stibiotantalite (TaSbO4) by r2SCAN => electron density of states mass 2.1 m_e, effective density of conduction states at 300 K 7.4e+19 per cm³, distance to the next conduction band 0.00 eV, hole mass 3.0 m_e, hole density of states mass 6.0 m_e, effective density of valence states at 300 K 3.7e+20 per cm³
cubic Laves phase NbCr2, (001) biaxial strain, ε = +0.5% by r2SCAN+rVV10 => density of states within about 0.2 eV of the Fermi level 0.989 states/eV per atom, energy relative to the unstrained cell 0.490 meV/atom, mean in-plane stress, positive in tension 1.159 GPa